With r²SCAN, we obtain for monoclinic La4 Pt1 S7 (C2/m, no. 12) a visible light transmittance of a 10 nm film of 79 %, a width of the hyperbolic region of 0.86 eV and an average interband ε₂ between 800 and 2500 nm of 0.82.
Calculations on trigonal Ba3 O9 Pa1 Pb2 (P-3m1, no. 164) with r²SCAN yield a visible light transmittance of a 10 nm film of 84 %, a width of the hyperbolic region of 0.51 eV and an average interband ε₂ between 800 and 2500 nm of 0.51.
With r²SCAN, we obtain for hcp Li (P63/mmc, no. 194) a visible light transmittance of a 10 nm film of 68 %, a width of the hyperbolic region of 0.00 eV and an average interband ε₂ between 800 and 2500 nm of 2.7.
Calculations on rhombohedral Ca2 Pd1 Si1 (R3m, no. 160) with r2SCAN+rVV10 yield a visible light transmittance of a 10 nm film of 61 %, a width of the hyperbolic region of 0.00 eV and an average interband ε₂ between 800 and 2500 nm of 28.